First-principles data

compound	symmetry	theory	result
Li3Cu2Al3Se6I2	I-43m, #217	r2SCAN+rVV10	unit cell volume 1501 Å³; number of atoms in the cell 64; volume per atom 23.46 Å³
ScInAl2N4	R3m, #160	r2SCAN	unit cell volume (hexagonal axes) 243.9 Å³; number of formula units Z 3; volume per atom 10.16 Å³
Y3Ni2	Cmmm	r2SCAN	unit-cell volume 228.8 Å³; number of atoms in the cell 10
Cs4Ag2PBi	Amm2, #38	r2SCAN+rVV10	cell volume (16 atoms) 617.4 Å³; volume per atom 38.59 Å³
MgErNi4	F-43m, #216	r2SCAN	cell volume V 329.8 Å³; number of formula units Z 4
W3GeO8	Pmmm, #47	r2SCAN	volume of the conventional unit cell (12 atoms) 129.5 Å³
Tl3Zn2F7	R3m, #160	r2SCAN	unit cell volume (hexagonal axes) 670.0 Å³; number of formula units Z 3
Pb2Nb2O7	Cmc2_1, #36	HISS	unit cell volume 619.3 Å³; number of atoms in the cell 44